Within Boltzmann equation in PET-OMat, on a structure that the potential relaxed and DFT didn't, orthorhombic NiMg2O3 (space group No. 71) (temperature: 300, grain: 20) is found to have an average lattice thermal conductivity at 300 K for a grain size of 20 nm (BTE, machine-learning potential) of 8.06 W/m-K.
Within PBEsol+SOC, a (0001) film of RuIr2Co2 (about 10 Å thick (on the ordered crystal's own axes), with Rh for the outermost Ir) is found to have a density of states within about 0.2 eV of the Fermi energy of 1.514 states/eV per atom, a maximum spin magnetic moment on a single atom of 1.589 Bohr magnetons and a maximum absolute site-resolved orbital moment m_orb of 0.085 Bohr magnetons.